Calculated properties

Pb2O3 (space group No. 148) (T = 600 K) was studied in r2SCAN+rVV10, where its lattice thermal conductivity equals 1.9 W/mK, its lattice thermal conductivity without isotope scattering equals 1.9 W/mK, its κ_ph with boundary scattering for 100 nm grains equals 1.5 W/mK, its phonon thermal diffusivity D_ph equals 0.81 mm²/s, its volumetric heat capacity at constant volume equals 2.35 MJ/(m³ K) and its heat-capacity-weighted mean anharmonic linewidth relative to frequency (%) equals 5.6.

La12Co6Ag (space group Im-3) was studied in r2SCAN meta-GGA, where its Bader volume averaged over La sites equals 28.6 Å³, its Bader volume averaged over Co sites equals 22.3 Å³ and its Bader volume averaged over Ag sites equals 41.2 Å³.